Simulation summary

rev-vdW-DF2 run on vacancy-ordered double perovskite Cs₂PtBr₆ finished: theoretical density = 5.21 g/cm³, energy relative to the most stable decomposition products = -131 meV/atom
r2SCAN run on Na₂Sc₂Si₃O₁₀ (P-1) finished: theoretical density = 3.15 g/cm³, energy relative to the most stable decomposition products = 29 meV/atom, atomisation energy per atom = 6.23 eV atom⁻¹
rev-vdW-DF2 run on NSCl3 (P21/m) finished: theoretical density = 2.05 g/cm³, energy relative to the most stable decomposition products = 381 meV/atom
r2SCAN run on Li₃Ti₄O₉ (P1), spin polarization neglected finished: theoretical density = 3.60 g/cm³, atomisation energy per atom = 6.05 eV atom⁻¹, total DOS at the Fermi energy = 0.097 per eV per atom
r2SCAN run on YMnIn (P-62m) finished: theoretical density = 6.06 g/cm³, energy relative to the most stable decomposition products = 17 meV/atom, atomisation energy per atom = 3.65 eV atom⁻¹, total DOS at the Fermi energy = 0.21 per eV per atom
r2SCAN run on Na3Cu3N2 (R32) finished: theoretical density = 3.56 g/cm³, atomisation energy per atom = 3.05 eV atom⁻¹
r²SCAN+U run on Na₄MnOF₄ (P4/nmm) finished: theoretical density = 3.37 g/cm³, energy relative to the most stable decomposition products = 24 meV/atom
r2SCAN run on BeIn₂S₄ (Fd-3m) finished: theoretical density = 4.39 g/cm³, energy relative to the most stable decomposition products = 89 meV/atom, atomisation energy per atom = 3.72 eV atom⁻¹
r2SCAN run on Li₂Ba₃O₄ (C2/c) finished: theoretical density = 5.45 g/cm³, energy relative to the most stable decomposition products = 89 meV/atom, atomisation energy per atom = 4.70 eV atom⁻¹
r²SCAN+rVV10 run on FrIF (R-3m) finished: theoretical density = 4.92 g/cm³, energy relative to the most stable decomposition products = 64 meV/atom
r2SCAN run on GdPt (Cmcm) finished: theoretical density = 12.90 g/cm³, atomisation energy per atom = 6.13 eV atom⁻¹, total DOS at the Fermi energy = 0.63 per eV per atom
r2SCAN run on Sc₂Sb (P4/nmm) finished: theoretical density = 5.04 g/cm³, energy relative to the most stable decomposition products = -34 meV/atom, atomisation energy per atom = 4.43 eV atom⁻¹, total DOS at the Fermi energy = 0.62 per eV per atom
r²SCAN+rVV10 run on Ca₂MnWO₆ (P2₁/c) finished: theoretical density = 5.84 g/cm³, energy relative to the most stable decomposition products = -28 meV/atom, atomisation energy per atom = 6.18 eV atom⁻¹
r2SCAN run on BrF₅ (I4) finished: theoretical density = 3.21 g/cm³, atomisation energy per atom = 1.94 eV atom⁻¹ [measured: BrF5 (solid): density 3.09 g/cm³]
r²SCAN+D4 run on (S8)3(AsI3) (R3m) finished: theoretical density = 2.61 g/cm³, energy relative to the most stable decomposition products = 0 meV/atom
r2SCAN run on Th₃Mn₂Co₂Si₄ (I4mm) finished: theoretical density = 8.45 g/cm³, energy relative to the most stable decomposition products = 14 meV/atom, atomisation energy per atom = 5.41 eV atom⁻¹, total DOS at the Fermi energy = 0.67 per eV per atom
HSEsol run on La₂BrCl₂ (R3m) finished: theoretical density = 5.01 g/cm³, energy relative to the most stable decomposition products = 114 meV/atom
r²SCAN+rVV10 run on LaCuBr₄ (I4₁/amd), spin polarization neglected finished: theoretical density = 4.59 g/cm³, atomisation energy per atom = 3.94 eV atom⁻¹
r²SCAN+rVV10 run on KNi2AlO6 (P1) finished: theoretical density = 3.65 g/cm³, atomisation energy per atom = 4.95 eV atom⁻¹
r2SCAN run on Fe₄RuRh₃ (Cmmm) finished: theoretical density = 9.78 g/cm³, energy relative to the most stable decomposition products = 16 meV/atom, atomisation energy per atom = 5.34 eV atom⁻¹, total DOS at the Fermi energy = 0.39 per eV per atom
r²SCAN+rVV10 run on TlSbO3 (P-31c) finished: theoretical density = 7.21 g/cm³, energy relative to the most stable decomposition products = -82 meV/atom, atomisation energy per atom = 4.17 eV atom⁻¹
r²SCAN+rVV10 run on Ac₂S₃ (P-3m1) finished: theoretical density = 6.28 g/cm³, energy relative to the most stable decomposition products = 59 meV/atom, atomisation energy per atom = 5.88 eV atom⁻¹ [measured: Ac2S3 (cubic, I-43d): density 6.75 g/cm³ (298 K)]
r²SCAN+rVV10 run on Cs₃Nb₂Cl₁₅ (P321) finished: theoretical density = 2.76 g/cm³, energy relative to the most stable decomposition products = 65 meV/atom, atomisation energy per atom = 3.47 eV atom⁻¹
r2SCAN run on KNaCd₃O₄ (Cm) finished: theoretical density = 5.12 g/cm³, energy relative to the most stable decomposition products = 19 meV/atom, atomisation energy per atom = 3.11 eV atom⁻¹
r2SCAN run on CaGeOsO₅ (C2/c) finished: theoretical density = 6.45 g/cm³, energy relative to the most stable decomposition products = 40 meV/atom, atomisation energy per atom = 5.48 eV atom⁻¹
r2SCAN run on Mn₂CuH₅ (Imm2) finished: theoretical density = 5.47 g/cm³, energy relative to the most stable decomposition products = 97 meV/atom, atomisation energy per atom = 2.70 eV atom⁻¹, total DOS at the Fermi energy = 0.17 per eV per atom
r²SCAN+rVV10 run on Rb₂SnI (I-42m) finished: theoretical density = 3.42 g/cm³, energy relative to the most stable decomposition products = 57 meV/atom, atomisation energy per atom = 2.64 eV atom⁻¹
r²SCAN+U run on BaMnTc₂O₆ (R3) finished: theoretical density = 6.56 g/cm³, energy relative to the most stable decomposition products = 101 meV/atom
r²SCAN+rVV10 run on RhTeCl (C2/m) finished: theoretical density = 6.33 g/cm³, energy relative to the most stable decomposition products = -39 meV/atom, atomisation energy per atom = 3.92 eV atom⁻¹
r2SCAN run on LiCu3S8 (P-4) finished: theoretical density = 3.14 g/cm³, energy relative to the most stable decomposition products = 58 meV/atom, atomisation energy per atom = 3.35 eV atom⁻¹, total DOS at the Fermi energy = 0.17 per eV per atom
PBEsol run on LiZnSi (F-43m) finished: theoretical density = 3.45 g/cm³, total DOS at the Fermi energy = 0.37 per eV per atom
PBEsol run on 3C-SiC (F-43m), -0.5% biaxial strain in the (001) plane finished: theoretical density = 3.224 g/cm³, average nearest-neighbor distance ⟨d_NN⟩ = 1.886 Å, min. Si–1NN distance = 1.886 Å, longest Si bond length in the first coordination shell = 1.886 Å, strain perpendicular to the (001) plane = 0.354 % [measured: unstrained SiC (β, F-43m): density 3.17 g/cm³ (whiskers)]